DFT results

## SrCu$_{4}$P$_{2}$ [No. 136]
r2SCAN meta-GGA results
mean interband ε2 from 800 to 2500 nm: 14

## ScNi$_{4}$Zn$_{8}$ [No. 139]
r2SCAN meta-GGA results
mean interband ε2 from 800 to 2500 nm: 28

## HfZr$_{2}$InC [No. 123]
r2SCAN meta-GGA results
mean interband ε2 from 800 to 2500 nm: 17

## La$_{4}$PtAsS$_{2}$ [No. 10]
r²SCAN+rVV10 results
mean interband ε2 from 800 to 2500 nm: 16

## Ca$_{2}$In$_{2}$Bi$_{3}$ [No. 12]
r²SCAN+rVV10 results
mean interband ε2 from 800 to 2500 nm: 8.8

## YMg$_{3}$Rh$_{4}$ [No. 123]
r2SCAN meta-GGA results
mean interband ε2 from 800 to 2500 nm: 29

## CuTeSe$_{2}$ [No. 8]
r²SCAN+rVV10 results
mean interband ε2 from 800 to 2500 nm: 12

## Dy$_{5}$Ge$_{3}$C [No. 193]
r2SCAN meta-GGA results
mean interband ε2 from 800 to 2500 nm: 22

## VMo$_{2}$ [No. 139]
r2SCAN meta-GGA results
mean interband ε2 from 800 to 2500 nm: 40

## MgRuSi [No. 69]
r2SCAN meta-GGA results
mean interband ε2 from 800 to 2500 nm: 23

## La$_{4}$NbN$_{5}$ [No. 79]
r2SCAN meta-GGA results
mean interband ε2 from 800 to 2500 nm: 9.4

## Sc$_{6}$Ru$_{5}$Al [No. 71]
r2SCAN meta-GGA results
mean interband ε2 from 800 to 2500 nm: 43

## Mg$_{2}$Pd$_{8}$Sn [No. 12]
r2SCAN meta-GGA results
mean interband ε2 from 800 to 2500 nm: 38

## Hf$_{3}$Zr$_{4}$Co$_{2}$ [No. 12]
r2SCAN meta-GGA results
mean interband ε2 from 800 to 2500 nm: 44

## Sr2Zn4Sn3Ge [P-4m2]
r2SCAN meta-GGA results
mean interband ε2 from 800 to 2500 nm: 15

## YIrZn [Pnma]
r2SCAN meta-GGA results
mean interband ε2 from 800 to 2500 nm: 33